## orthorhombic BaPdZn2 (space group Cmcm)
r2SCAN meta-GGA results
resistivity–mean free path product along the worst axis: 32.1 ×10⁻¹⁶ Ω m²

## tetragonal Sr2NiRuO6 (space group I4/m)
r2SCAN+U results
resistivity–mean free path product along the worst axis: 33.5 ×10⁻¹⁶ Ω m²
spin polarization of the current: 100 %

## LuNi2B2 (space group C2/c)
r2SCAN meta-GGA results
resistivity–mean free path product along the worst axis: 23.6 ×10⁻¹⁶ Ω m²

## monoclinic Ti8AlBi2 (space group C2/m)
r2SCAN meta-GGA results
resistivity–mean free path product along the worst axis: 61.9 ×10⁻¹⁶ Ω m²

## CaCuZnAl (space group R3m)
r2SCAN meta-GGA results
resistivity–mean free path product along the worst axis: 25.3 ×10⁻¹⁶ Ω m²

## La8Sn5As (space group I-4)
r2SCAN meta-GGA results
resistivity–mean free path product along the worst axis: 72.9 ×10⁻¹⁶ Ω m²

## tetragonal La2MnIr4P3 (space group P-4m2)
r2SCAN meta-GGA results
resistivity–mean free path product along the worst axis: 40.8 ×10⁻¹⁶ Ω m²

## orthorhombic Fe6CoPt5 (space group Immm)
r2SCAN meta-GGA results
resistivity–mean free path product along the worst axis: 12.2 ×10⁻¹⁶ Ω m²
spin polarization of the current: 63 %

## Y3MgAu4 (space group R-3m)
r2SCAN meta-GGA results
resistivity–mean free path product along the worst axis: 19.6 ×10⁻¹⁶ Ω m²

## orthorhombic Ba2MgIn (space group Cmcm)
r2SCAN meta-GGA results
resistivity–mean free path product along the worst axis: 78.1 ×10⁻¹⁶ Ω m²
spin polarization of the current: 38 %

## Ba4ZnGa (space group P4/mmm)
r2SCAN+rVV10 results
resistivity–mean free path product along the worst axis: 107 ×10⁻¹⁶ Ω m²
spin polarization of the current: -8 %

## rhombohedral Sc3Pt4In (space group R-3m)
r2SCAN meta-GGA results
resistivity–mean free path product along the worst axis: 12.5 ×10⁻¹⁶ Ω m²

## orthorhombic TmAl (space group Pbcm)
r2SCAN meta-GGA results
resistivity–mean free path product along the worst axis: 39.9 ×10⁻¹⁶ Ω m²

## Pd5Cu4Au4 (space group I4/m)
r2SCAN meta-GGA results
resistivity–mean free path product along the worst axis: 14.5 ×10⁻¹⁶ Ω m²

## monoclinic Y4BiSb2As (space group P2/m)
r2SCAN+rVV10 results
resistivity–mean free path product along the worst axis: 96.0 ×10⁻¹⁶ Ω m²

## monoclinic Sr8PdAg2 (space group C2/m)
r2SCAN meta-GGA results
resistivity–mean free path product along the worst axis: 46.6 ×10⁻¹⁶ Ω m²

## monoclinic HfZr4Ru (space group C2/m)
r2SCAN meta-GGA results
resistivity–mean free path product along the worst axis: 23.8 ×10⁻¹⁶ Ω m²

## In14SnBi (space group P4/mmm)
r2SCAN meta-GGA results
resistivity–mean free path product along the worst axis: 12.0 ×10⁻¹⁶ Ω m²

## CuCo2Se4 (space group C2/m)
r2SCAN meta-GGA results
resistivity–mean free path product along the worst axis: 44.2 ×10⁻¹⁶ Ω m²

## tetragonal Ba2Au7As (space group P-4m2)
r2SCAN meta-GGA results
resistivity–mean free path product along the worst axis: 55.6 ×10⁻¹⁶ Ω m²

## monoclinic Nb2W5Mo5 (space group C2/m)
r2SCAN meta-GGA results
resistivity–mean free path product along the worst axis: 9.85 ×10⁻¹⁶ Ω m²

## tetragonal FeNi9Ga2 (space group P4/mmm)
r2SCAN meta-GGA results
resistivity–mean free path product along the worst axis: 15.5 ×10⁻¹⁶ Ω m²
spin polarization of the current: 48 %

## Y4Mg3In (space group R-3m)
r2SCAN meta-GGA results
resistivity–mean free path product along the worst axis: 21.1 ×10⁻¹⁶ Ω m²

## monoclinic CuTi2Se4 (space group C2/m)
r2SCAN meta-GGA results
resistivity–mean free path product along the worst axis: 234 ×10⁻¹⁶ Ω m²